Formula & Symmetry & System & Method & Remark & Result \\
\hline
NiPS3 & C2/m & neutral S vacancy, site 8j at 0.25 0.33 0.24, S-rich & r²SCAN+rVV10 & - & unrelaxed formation energy 1.96 eV; change of net moment 0.0 μB \\
ScY₃O₆ & Ia3̄, cubic & neutral Sc vacancy, Sc-rich & r²SCAN & - & unrelaxed formation energy 15.76 eV; change of net moment 1 μB \\
hexagonal La₂O₃ & P3̄m1, trigonal & neutral La vacancy, La-rich & r²SCAN & - & unrelaxed formation energy 14.67 eV; change of net moment 1 μB \\
NiYGe₃ & Cmmm, orthorhombic & neutral Ge vacancy, site 4j at 0 0.06 0.5, Ge-rich & r²SCAN & ends as Ni on Ge's site beside a vacancy of Ni & unrelaxed formation energy 2.34 eV; change of net moment 0.0 μB \\
ordered In₀.₂₅Al₀.₇₅As & P4̄3m, cubic & neutral As vacancy, As-rich & r²SCAN & - & unrelaxed formation energy 4.63 eV; change of net moment 1 μB \\
MgRuSn4 & I4/mcm & neutral Ru vacancy, Ru-rich & r²SCAN & - & unrelaxed formation energy 2.70 eV; change of net moment 0.0 μB \\
TaS₃ & C2/m, monoclinic & neutral S vacancy, site 4i at 0.45 0 0.59, S-rich & r²SCAN+rVV10 & - & unrelaxed formation energy 1.60 eV; change of net moment 0.0 μB \\
galena (PbS) & - & neutral Pb vacancy, Pb-rich & r²SCAN+rVV10 & - & unrelaxed formation energy 2.40 eV; change of net moment 0.0 μB \\
Ti₄Sr₃BaO₁₂ & P4/mmm, tetragonal & neutral Ba vacancy, Ba-rich & r²SCAN & - & unrelaxed formation energy 10.09 eV \\
Al₁₀Ge₂O₁₉ & Cmc2₁, orthorhombic & neutral O vacancy, site 4a at 0 0.1 0.76, O-rich & r²SCAN & - & unrelaxed formation energy 4.65 eV; change of net moment 0.0 μB \\
ordered InAs₀.₇₅P₀.₂₅ & P4̄3m, cubic & neutral As vacancy, As-rich & r²SCAN+rVV10 & - & unrelaxed formation energy 2.84 eV \\
Nb₂C & Pnma, orthorhombic & neutral C vacancy, C-rich & r²SCAN & - & unrelaxed formation energy 3.34 eV; change of net moment 0.0 μB \\